First-principles data

Q: What does isotropic Eliashberg theory in r2SCAN give for TbSc4S5 in I4/m, No. 87?
A: The r2SCAN-based critical temperature within the isotropic Migdal–Eliashberg formalism is 9.2 K.

Task: estimate the isotropic Eliashberg theory in r2SCAN result for Ti3GeC2 in P63/mmc.
Answer: r2SCAN-based critical temperature within the isotropic Migdal–Eliashberg formalism 0.0 K